1. Rh6PtGa (space group #12): r²SCAN colour parameter L* 90, a* 1, color parameter b* 3, colour coordinate C* (CIELAB) 3
2. Ca5Zn2Sn5 (space group #71): r²SCAN colour parameter L* 78, a* 1, color parameter b* -3, colour coordinate C* (CIELAB) 3
3. Ir3Ge2 (space group #63): r²SCAN colour parameter L* 76, a* 0.00, color parameter b* -1, colour coordinate C* (CIELAB) 1
4. CoPd8 (space group #139): r²SCAN colour parameter L* 87, a* 1, color parameter b* 3, colour coordinate C* (CIELAB) 3
5. HoPdAs (space group #62): r²SCAN colour parameter L* 74, a* -1, color parameter b* 3, colour coordinate C* (CIELAB) 3
6. PuICl (space group P3m1): r2SCAN+rVV10 colour parameter L* 39, a* 4, color parameter b* -1, colour coordinate C* (CIELAB) 4
7. LaScAg2 (space group #123): r²SCAN colour parameter L* 76, a* 3, color parameter b* -1, colour coordinate C* (CIELAB) 3
8. Sr3Zn2Ga9 (space group Immm): r²SCAN colour parameter L* 84, a* -1, color parameter b* 0.00, colour coordinate C* (CIELAB) 1
9. Hf2MnCu (space group #225): r²SCAN colour parameter L* 78, a* 0.00, color parameter b* 9, colour coordinate C* (CIELAB) 9
10. WNi5Zn4 (space group P4/mmm): r²SCAN colour parameter L* 81, a* -1, color parameter b* 11, colour coordinate C* (CIELAB) 11
11. Au6ZnGe (space group #139): r²SCAN colour parameter L* 84, a* 5, color parameter b* 6, colour coordinate C* (CIELAB) 8
12. TaRu2Rh (space group #123): r²SCAN colour parameter L* 80, a* 1, color parameter b* -6, colour coordinate C* (CIELAB) 6
13. YMgAu4Al2 (space group #166): r²SCAN colour parameter L* 84, a* 6, color parameter b* 9, colour coordinate C* (CIELAB) 11
14. Ca2RhGa6 (space group #12): r²SCAN colour parameter L* 83, a* 0.00, color parameter b* 3, colour coordinate C* (CIELAB) 3
15. La2Pd6P3 (space group #189): r²SCAN colour parameter L* 77, a* -3, color parameter b* 3, colour coordinate C* (CIELAB) 4
16. Ni2SbTe (space group #164): r2SCAN+rVV10 colour parameter L* 77, a* 6, color parameter b* 5, colour coordinate C* (CIELAB) 8